We ran r2SCAN+rVV10 with HSE06 band edges on I-42d AgAlS2(103) on I-42d CuGaSe2(103) and found that its VBO (AgAlS₂ − CuGaSe₂) is -1.28 eV and its CBO (AgAlS₂ − CuGaSe₂) is 0.550 eV.
We ran HSE06 on Ca2InGaSe5 (space group Cmc21) and found that its calculated VBM–CBM gap is 2.0 eV.